[PBE0@PBE] SnMg2GeO6 (space group R3): calculated direct gap E_g,dir = 5.771 eV